formula; symmetry; method; result
KLi6IrO6; R-3m, no. 166; DFT-r2SCAN; "sizes of spin moments (with spin-orbit coupling, Ir) 0.78 μB; sizes of spin moments (with spin-orbit coupling, O) 0.08 μB"
Nb12PtAu3; Pmmm, no. 47; DFT-r2SCAN; "reflectance (450 nm) 65 %; reflectance (550 nm) 65 %; reflectance (633 nm) 65 %; reflectance (650 nm) 65 %"